Crystal  Space group  System  Functional  Remark  Result
Ru3V2Si2  No. 160  -  r2SCAN  -  interband ε2 (3 eV) 29; interband ε2 (5 eV) 12
EuKO2  No. 166  -  MACE-MPA-0 (machine-learned potential)  -  energy of formation -2.39 eV/atom
C2H6Cl5TaTe  No. 36  -  r²SCAN+D3(BJ)  -  computed smallest direct gap 2.065 eV
BeZn2O3  No. 44  Zn-on-Be antisite, in the growth limit that most favours this defect  r²SCAN with HSE06 band edges  -  formation energy with Fermi level at valence band top (charge 0) -0.01 eV
Ag3Ga8Al2  C2/m  -  r2SCAN  -  mean Bader charge (Ag) -0.21 e; mean Bader charge (Ga) -0.19 e; mean Bader charge (Al) 1.08 e
NiSm6Br10  No. 2  -  r²SCAN+rVV10 shifted to the HSE06 gap  4f levels left out  computed onset above band gap 0.09 eV; onset of direct absorption at 10 per μm 0.97 eV; direct absorption at 589 nm 1.8 per μm; efficiency of an ideal solar cell 0.5 μm thick by direct absorption 19.0 %
InPt2Ti2  No. 127  -  OFR2  doubtful  refractive index at 589 nm 3.404
TaHfB4  No. 71  -  r2SCAN  metallic, and in good metals electrons carry most of the heat  electronic thermal conductivity by Wiedemann Franz at 300 K 100 W/(m K); bulk over shear modulus 1.23; longitudinal sound speed 7.11 km/s; transverse sound speed 4.44 km/s; mean sound speed 4.89 km/s; Debye temperature 689 K; minimum lattice thermal conductivity 2.0 W/(m K)